Calculated properties

Task: estimate the r2SCAN+U result for FeInTeO6 in P42nm.
Answer: electric field gradient V_zz at Fe 1.69 ×10²¹ V/m², η of the EFG at Fe 0.25, electric field gradient V_zz at In 5.55 ×10²¹ V/m², η of the EFG at In 0.01, absolute value of the nuclear quadrupole coupling constant of indium 104 MHz and position of the highest-frequency peak in the indium NQR spectrum 17.3 MHz

Q: What does r2SCAN meta-GGA give for AlTeS2 in R-3m, #166?
A: The electric field gradient V_zz at Al is 0.25 ×10²¹ V/m², the η of the EFG at Al is 0.00, the absolute value of the nuclear quadrupole coupling constant of aluminum is 0.884 MHz, the position of the highest-frequency peak in the aluminum NQR spectrum is 0.265 MHz, the electric field gradient V_zz at Te is 86.0 ×10²¹ V/m² and the η of the EFG at Te is 0.00.

Q: What does r2SCAN meta-GGA give for PtScSi in P-62m, #189?
A: The electric field gradient V_zz at Sc is -0.46 ×10²¹ V/m², the η of the EFG at Sc is 0.64, the absolute value of the nuclear quadrupole coupling constant of scandium is 2.46 MHz and the position of the highest-frequency peak in the scandium NQR spectrum is 0.505 MHz.

Task: estimate the r2SCAN+rVV10 result for CuB2C8N8 in C2/m, #12.
Answer: electric field gradient V_zz at Cu -18.9 ×10²¹ V/m², η of the EFG at Cu 0.02, absolute value of the nuclear quadrupole coupling constant of copper 100 MHz, position of the highest-frequency peak in the copper NQR spectrum 50.2 MHz, electric field gradient V_zz at B -0.21 ×10²¹ V/m² and η of the EFG at B 0.96